[HSE06+D3] Ga4SeS3 (C2/m), C2/m order with 44% unlike pairs: density = 4.133 g/cm³, mean distance to the nearest neighbour = 2.347 Å, lattice constant a = 12.59 Å, lattice constant b = 7.268 Å, lattice constant c = 8.234 Å, β of the conventional cell = 104.3 °
[HSE06 hybrid DFT] cubic Ti3Ni (Pm-3n): computed band gap = 0.0 eV
[r2SCAN meta-GGA] orthorhombic Sr2Cu3Ge (Fmmm): states at the Fermi level per eV per atom of its element (Sr 4d) = 0.38, states at the Fermi level per eV per atom of its element (Cu 3d) = 0.11, states at the Fermi level per eV per atom of its element (Ge 4s) = 0.038, states at the Fermi level per eV per atom of its element (Ge 4p) = 0.88
[r2SCAN+U+rVV10] Rb4Cu3PuCl12 (Fmmm): nearest neighbours (Cu–Cl) = 2.37 Å, nearest neighbours (Pu–Cl) = 2.57 Å, nearest neighbours (Rb–Cl) = 3.50 Å
[r2SCAN meta-GGA] chalcopyrite GaSb0.5As0.5: Frohlich mass (hole) = 0.33 m_e, Frohlich mass (electron) = 0.040 m_e
[r2SCAN meta-GGA] LiSrAmTeO6 (Pc): mean electron mass = 9.10 electron masses
[r2SCAN meta-GGA] orthorhombic ordered Mg0.75Hg0.25O (Pmn21): mean Bader charge (Mg) = 1.74 e, mean Bader charge (Hg) = 0.85 e, mean Bader charge (O) = -1.51 e
[r2SCAN meta-GGA] cubic Ba4Bi3InO12 (Im-3m): mean Bader basin volume (Ba) = 23.8 Å³, mean Bader basin volume (Bi) = 13.2 Å³, mean Bader basin volume (In) = 11.3 Å³, mean Bader basin volume (O) = 14.4 Å³
[r2SCAN with HSE06 band edges] orthorhombic BT2 (Pnma), titanium vacancy, multiplicity 4, Wyckoff letter c, fractional position 0.15, 0.25, 0.59: transition level above valence band (-3/-4) = 2.64 eV, transition level below conduction band (-3/-4) = 1.90 eV
[r2SCAN+rVV10] antiperovskite Sr3SnO (Pm-3m), for T = 600 K: lattice thermal conductivity = 1.8 W/(m K), isotopically pure lattice thermal conductivity = 1.8 W/(m K), lattice thermal conductivity in 100 nm grains = 1.6 W/(m K), lattice thermal diffusivity = 1.2 mm²/s, isochoric heat capacity = 1.52 MJ/(m³ K), heat capacity weighted anharmonic linewidth percent of frequency = 5.9
[HSE06 hybrid DFT] tetragonal K2AgNiCl6 (I4/m): computed band gap = 0.7 eV
[r2SCAN+rVV10] orthorhombic NpSn2S4 (Cmmm): states at the Fermi level = 0.078 per eV per atom
[r2SCAN meta-GGA] tetragonal ScTi2Ga4 (I4/mmm): resistivity times mean free path along worst axis = 20.7 ×10⁻¹⁶ Ω m²
[r2SCAN+rVV10] trigonal BaMgCdBi2 (P3m1): mean electron mass = 0.04 electron masses
[r2SCAN+rVV10] YCuS2(100) (Pnma)/Li3TaO4(001) (C2/c): work of separation = 0.81 J/m², shortest distance across = 2.20 Å, interface dipole = 1.82 eV
[r2SCAN+rVV10] TlAgThSe3 (Cmcm): rms displacement at 298 K (Tl, a) = 0.166 Å, rms displacement at 298 K (Tl, b) = 0.155 Å, rms displacement at 298 K (Tl, c) = 0.257 Å, rms displacement at 298 K (Ag, a) = 0.134 Å, rms displacement at 298 K (Ag, b) = 0.169 Å, rms displacement at 298 K (Ag, c) = 0.112 Å